First-principles data

Calculations on intermetallic Mg$_{3}$Y (Pm-3m) with HSE06 yield a cell volume of 102.2 Å³, a number of atoms in the cell of 4 and a volume per atom of 25.54 Å³.

Calculations on Ba$_{2}$CaIrO$_{6}$ (barium calcium iridium oxide) (Fm-3m) with r2SCAN+rVV10 yield a cell volume of 579.6 Å³ and a number of atoms in the cell of 40.

With MACE-MPA-0 (machine-learned potential), we obtain for CoNiAg (I4mm) a cell volume of 80.20 Å³ and a number of atoms in the cell of 6.

Calculations on wurtzite magnesium telluride with PBEsol yield a cell volume (Z = 2) of 133.7 Å³.

With r2SCAN, we obtain for Fe5Al4 (I4/mmm) a cell volume (Z = 2) of 227.7 Å³.

Calculations on LuSc$_{3}$O$_{6}$ (lutetium scandium oxide) (R3) with r2SCAN yield a cell volume (hexagonal axes, 30 atoms) of 363.4 Å³.

With r2SCAN, we obtain for intermetallic Ta$_{2}$VRe$_{2}$ (I4/mmm) a cell volume (10 atoms) of 155.8 Å³ and a volume per atom of 15.58 Å³.

Calculations on Y$_{3}$Os$_{8}$B$_{6}$ (yttrium osmium boride) (Fmmm) with PBE yield a cell volume (68 atoms) of 932.3 Å³ and a volume per atom of 13.71 Å³.

With SevenNet-l3i5 (machine-learned potential), we obtain for ScLuO$_{3}$ (scandium lutetium oxide) (R-3c) a cell volume (hexagonal axes) of 401.9 Å³, a number of formula units Z of 6 and a volume per atom of 13.40 Å³.

Calculations on ordered Hf$_{0.5}$Ti$_{0.5}$O$_{2}$ (P2$_{1}$/m) with PBEsol yield a cell volume (12 atoms) of 220.4 Å³.

With SevenNet-0 (machine-learned potential), we obtain for In$_{6}$AlGaN$_{8}$ (indium aluminum gallium nitride) (Cm) a cell volume of 472.6 Å³, a number of formula units Z of 2 and a volume per atom of 14.77 Å³.

With SCAN, we obtain for Pd$_{2}$B (palladium boride) (P6$_{3}$/mmc) a cell volume (6 atoms) of 73.77 Å³ and a volume per atom of 12.29 Å³.

With r2SCAN, we obtain for niobium(III) nitride (P-62m) a cell volume (6 atoms) of 68.76 Å³ and a volume per atom of 11.46 Å³.

Calculations on K$_{3}$Ac$_{3}$NpS$_{8}$ (potassium actinium neptunium sulfide) (R-3m) with r2SCAN+rVV10 yield a cell volume (hexagonal axes, 45 atoms) of 1428 Å³ and a volume per atom of 31.74 Å³.

Calculations on intermetallic Zr$_{3}$Rh$_{2}$Sn$_{3}$ (P-62m) with r2SCAN yield a cell volume (Z = 1) of 161.4 Å³ and a volume per atom of 20.17 Å³.

With LDA, we obtain for gold a cell volume of 66.62 Å³ and a number of atoms in the cell of 4.

Calculations on HfTi2ZrO8 (P422) with r2SCAN yield a cell volume (12 atoms) of 125.3 Å³ and a volume per atom of 10.44 Å³.

With r2SCAN, we obtain for intermetallic Sc$_{4}$Fe$_{3}$Ru (Im-3m) (remark: doubtful) a cell volume of 270.4 Å³ and a number of formula units Z of 2.

With r2SCAN, we obtain for La3PS2 (Immm) a cell volume (12 atoms) of 316.1 Å³ and a volume per atom of 26.34 Å³.

With PBEsol, we obtain for Ag$_{2}$CaGeS$_{4}$ (I222) a cell volume of 335.1 Å³, a number of formula units Z of 2 and a volume per atom of 20.94 Å³.

Calculations on YCuSe2 (P3m1) with PBEsol yield a cell volume of 89.19 Å³, a number of formula units Z of 1 and a volume per atom of 22.30 Å³.

With HISS, we obtain for ScAgSnS4 (Imma) a cell volume (Z = 4) of 617.7 Å³ and a volume per atom of 22.06 Å³.

Calculations on FeIn2 (P4/mmm) with r2SCAN yield a cell volume (Z = 1) of 62.34 Å³.

Calculations on Cd$_{2}$PCl (P3m1) with PBEsol+D3 yield a cell volume of 104.7 Å³, a number of atoms in the cell of 4 and a volume per atom of 26.18 Å³.

Calculations on GeSi2 (P-3m1) with r2SCAN yield a cell volume of 125.3 Å³ and a number of formula units Z of 2.

Calculations on In$_{4}$SiS$_{3}$ (Fmmm) with PET-OMAD-S (machine-learned potential) yield a cell volume of 680.2 Å³ and a number of atoms in the cell of 32.

Calculations on NbSi$_{5}$C$_{6}$ (P3m1) with WC yield a cell volume of 133.4 Å³, a number of atoms in the cell of 12 and a volume per atom of 11.12 Å³.

With PET-OMat-S (machine-learned potential), we obtain for PtSi4C4Sn (P3m1) a cell volume of 129.8 Å³, a number of atoms in the cell of 10 and a volume per atom of 12.98 Å³.

With PET-OMat-S+D3(BJ) (machine-learned potential), we obtain for 1T-hafnium(IV) sulfide (P-3m1) a cell volume of 64.49 Å³ and a number of atoms in the cell of 3.

With HSE06, we obtain for intermetallic PtAu (Pmmn) a cell volume (4 atoms) of 65.18 Å³.

Calculations on intermetallic InSn$_{3}$ (P-6m2) with r2SCAN yield a cell volume of 107.3 Å³, a number of atoms in the cell of 4 and a volume per atom of 26.82 Å³.

Calculations on Zr3As4 (I-43d) with LDA yield a cell volume of 518.0 Å³ and a number of formula units Z of 4.